Computed values

| Formula | Symmetry | Case | Theory | Result |
|---|---|---|---|---|
| TiNiRhSn | I-4m2 | - | r2SCAN | average spin moment per Ni atom including induced moments 1.02 Bohr magnetons |
| CoWBO6 | P321 | - | r2SCAN+U | magnetic moment per atom 0.00 μB/atom |
| SrCu2S2 | Pnma | (100) surface, ending in half a plane of Sr over S, from the bulk band edges | HSE06 | E_vac − E_CBM 1.95 eV |
| BaCaAu4Bi2 | R-3m | - | r2SCAN+rVV10 | 400–700 nm absorption cross section per volume of a sphere in water in the small-particle limit 23 μm²/μm³; 700–1350 nm absorption cross section per volume of a sphere in water in the small-particle limit 4.7 μm²/μm³ |